Simulation summary

At the r2SCAN+rVV10 level, In2SiS3 (P-1) shows a unit-cell volume of 301.0 Å³ and a number of formula units Z of 2.